DFT results

Calculations on bcc Co with DFT-PBE yield a unit-cell volume of 22.09 Å³ and a number of atoms in the cell of 2. Calculations on ScInAl$_{2}$O$_{6}$ [P2/m] with DFT-r2SCAN yield a unit-cell volume of 230.2 Å³ and a number of atoms in the cell of 20. With DFT-HSE06, we obtain for Sr$_{2}$PtAu$_{3}$ [R-3m] a unit-cell volume (hexagonal axes) of 400.3 Å³, a number of formula units Z of 3 and a volume per atom of 22.24 Å³. With DFT-r2SCAN, we obtain for Zr$_{32}$N$_{43}$ [P-1] a unit-cell volume (Z = 1) of 1024 Å³. Calculations on TiCu$_{2}$ [P6/mmm] with MACE-MPA-0 (machine-learned potential) yield a unit-cell volume of 40.73 Å³ and a number of atoms in the cell of 3. Calculations on Ag2AuSn [F-43m] with DFT-PBEsol yield a unit-cell volume of 295.6 Å³ and a number of atoms in the cell of 16. Calculations on ScSi$_{2}$NbO$_{8}$ [I-4] with DFT-PBEsol yield a unit-cell volume of 224.1 Å³, a number of formula units Z of 2 and a volume per atom of 9.338 Å³. Calculations on La$_{8}$Si$_{7}$Ge [Cm] with DFT-HSE06 yield a unit-cell volume of 826.2 Å³, a number of formula units Z of 2 and a volume per atom of 25.82 Å³. Calculations on Ba4As2ClBr [P2/m] with DFT-r2SCAN yield a unit-cell volume of 303.6 Å³ and a number of formula units Z of 1. Calculations on SrCaTiO$_{4}$ [Aem2] with DFT-r2SCAN yield a unit-cell volume of 364.6 Å³ and a number of formula units Z of 4. With DFT-r2SCAN, we obtain for Ge5S4Te [R-3m] a unit-cell volume (hexagonal axes) of 628.9 Å³, a number of atoms in the cell of 30 and a volume per atom of 20.96 Å³. With DFT-r2SCAN, we obtain for Sr$_{2}$CrTaO$_{6}$ [P4/mbm] (remark: not the ground state) a unit-cell volume (20 atoms) of 246.9 Å³.